Simulation summary

formula	symmetry	functional	mean atoms-in-molecules (AIM) basin volume for La [Å3]	mean atoms-in-molecules (AIM) basin volume for Pd [Å3]	mean atoms-in-molecules (AIM) basin volume for Au [Å3]
LaPdAu₂	Pmmn	r2SCAN	19.3	19.8	22.2